Computed values

When orthorhombic Cd$_3$Sn$_2$S$_3$Se$_2$ (Imm2, #44) is calculated with DFT (PBEsol), the unit cell volume (Z = 2) is 587.3 Å³.
We ran SOGGA on Sc6FeAl2 (P-62m) and found that its cell volume is 181.3 Å³, its number of atoms in the cell is 9 and its volume per atom is 20.15 Å³.
We ran hybrid DFT (HSE06) on NaBaCdAs (P4/nmm) and found that its unit cell volume is 246.8 Å³ and its number of formula units Z is 2.
We ran PET-OMat-S+D3(BJ) (machine-learned potential) on B1 KCl and found that its volume of the conventional unit cell is 245.7 Å³ and its number of atoms in the cell is 8.
We ran DFT (PBE) on monoclinic IrTiSi$_2$ (P2$_1$/m, #11) and found that its cell volume (Z = 2) is 114.9 Å³.
We ran DFT (r2SCAN) on hexagonal Sr$_2$GeSiC$_6$ (P-6m2, #187) and found that its unit cell volume (10 atoms) is 150.5 Å³.
When rhombohedral Nb$_4$Os$_2$N$_3$ (R3m, #160) is calculated with DFT-LDA, the conventional cell volume (hexagonal axes, Z = 3) is 323.5 Å³.
We ran WC on trigonal CuAuBr$_2$ (P3m1, #156) and found that its unit-cell volume is 100.2 Å³, its number of atoms in the cell is 4 and its volume per atom is 25.06 Å³.
When Co3Ag4Cu (P2/m) is calculated with DFT (PBEsol), the unit cell volume is 110.4 Å³, the number of formula units Z is 1 and the volume per atom is 13.79 Å³.
We ran DFT (r2SCAN) on tetragonal AuCo$_2$Y$_5$ (I4/mcm, #140) and found that its cell volume (32 atoms) is 763.5 Å³.
We ran MACE-MPA-0 (machine-learned potential) on tetragonal ZrSiTe (P4/nmm, #129) and found that its unit cell volume (Z = 2) is 143.0 Å³.
When tetragonal SnAlCuS$_4$ (I-4, #82) is calculated with LAK, the unit cell volume (Z = 2) is 316.3 Å³.
When orthorhombic Pd$_5$CoGeSi$_2$ (Amm2, #38) is calculated with DFT (PBEsol), the conventional cell volume (Z = 2) is 246.6 Å³.
We ran HSE06+D3(BJ) on monoclinic Pt$_3$TiS$_3$Se$_5$ (Pm, #6) and found that its cell volume V (12 atoms) is 232.3 Å³.
When orthorhombic Mo$_6$Cr$_5$Nb (Immm, #71) is calculated with DFT (r2SCAN), the conventional cell volume (24 atoms) is 338.0 Å³ and the volume per atom is 14.08 Å³.
We ran PET-OMat-S+D3(BJ) (machine-learned potential) on ZrSnO4 (P-3m1) and found that its conventional cell volume is 83.07 Å³, its number of atoms in the cell is 6 and its volume per atom is 13.85 Å³.
We ran hybrid DFT (HSE06) on NaSrBiF6 (P3) and found that its cell volume is 126.6 Å³, its number of formula units Z is 1 and its volume per atom is 14.07 Å³.
We ran DFT (r2SCAN) on tetragonal NbVO$_4$ (I4$_1$md, #109) and found that its volume of the unit cell is 264.2 Å³ and its number of formula units Z is 4.
When TiS (P63/mmc) is calculated with SevenNet-0 (machine-learned potential), the cell volume V is 59.62 Å³ and the number of formula units Z is 2.
When rhombohedral AlZn$_2$La$_4$ (R-3m, #166) is calculated with HISS, the conventional cell volume (hexagonal axes) is 623.5 Å³ and the number of formula units Z is 3.
When monoclinic Mg$_2$Si$_2$Bi$_3$Sb (C2, #5) is calculated with hybrid DFT (HSE06), the cell volume is 512.1 Å³, the number of atoms in the cell is 16 and the volume per atom is 32.01 Å³.
We ran PET-MAD-S 1.6 (machine-learned potential) on rock-salt LaS and found that its cell volume V (8 atoms) is 204.8 Å³ and its volume per atom is 25.60 Å³.
We ran DFT (r2SCAN) on monoclinic Ga$_5$Zn$_6$Ca$_3$ (C2/m, #12) and found that its conventional cell volume is 531.4 Å³ and its number of formula units Z is 2.
We ran PET-OMat-S (machine-learned potential) on orthorhombic Sn$_2$CuAu$_2$Ni (Immm, #71) and found that its cell volume (Z = 2) is 218.8 Å³.
When Ba3MoO6 (C2/m) is calculated with DFT (PBEsol), the cell volume (20 atoms) is 329.2 Å³.
We ran DFT (PBE) on cubic FeYO$_3$ (Pm-3m, #221) and found that its cell volume is 54.09 Å³, its number of atoms in the cell is 5 and its volume per atom is 10.82 Å³.
We ran rev-vdW-DF2 on tetragonal ZnSeO$_4$ (I4$_1$/a, #88) and found that its conventional cell volume (24 atoms) is 292.7 Å³.
When tetragonal Zr$_2$Au (I4/mmm, #139) is calculated with DFT (PBE), the cell volume is 127.9 Å³, the number of atoms in the cell is 6 and the volume per atom is 21.32 Å³.
We ran DFT (r2SCAN) on ZnGa2GeP4 (I-4) and found that its volume of the conventional unit cell is 321.0 Å³ and its number of atoms in the cell is 16.
We ran DFT (r2SCAN) on CsPaH2F8 (P-3) and found that its cell volume (12 atoms) is 198.2 Å³.
When orthorhombic PdTi$_3$O (Cmcm, #63) is calculated with DFT (r2SCAN), the unit cell volume is 272.6 Å³ and the number of formula units Z is 4.
We ran DFT (r2SCAN) on CoIr2Pt (P4mm) and found that its unit-cell volume is 55.04 Å³ and its number of atoms in the cell is 4.